According to DFT-r2SCAN, Zr2RhCu (P21/m) has an E_hull of 0.0 meV/atom, an E_coh per atom of 5.71 eV atom⁻¹, a total density of states (TDOS) at EF of 0.55 per eV per atom, a bare Sommerfeld coefficient of 5.24 mJ/(mol K²) and a theoretical density of 8.10 g/cm3.
At the DFT-r2SCAN level, Ca3Co2Ga3 (C2/m) shows an E_hull of 131 meV/atom, an E_coh per atom of 3.30 eV atom⁻¹, a total density of states (TDOS) at EF of 0.44 per eV per atom, a bare Sommerfeld coefficient of 8.40 mJ/(mol K²) and a theoretical density of 4.37 g/cm3.